At the HSE06 level, a chemically disordered alloy of Sr2.7Ba0.3V2O8 (R-3m, No. 166) (remark: The cell didn't keep the structure that is given, since the atoms of one kind of site moved 0.20 Å together, so its values are those of a distorted form) shows a conduction band edge near k = (0.38, 0, 1.13) relative to the VBM of 5.42 eV and a band gap to the lowest conduction state at the zone centre (Γ) of 5.63 eV.
According to HSE06, a random alloy of WS1.872O0.128 (R3m) has a conduction band edge near k = (0.33, 0.33, 0) relative to the VBM of 1.66 eV.